* FrScO2 (I-42d): DFT (r2SCAN) unit cell volume (Z = 4) 344.1 Å³
* Mn3FeCoPd2Ni (C2/m): MACE-MPA-0 (machine-learned potential) unit cell volume (Z = 2) 218.9 Å³, volume per atom 13.68 Å³
* GaInO3 (R32): SevenNet-0 (machine-learned potential) unit cell volume (hexagonal axes) 348.6 Å³, number of formula units Z 6, volume per atom 11.62 Å³
* BaCu2Te2 (I4/mmm): hybrid DFT (HSE06) unit cell volume (Z = 2) 260.5 Å³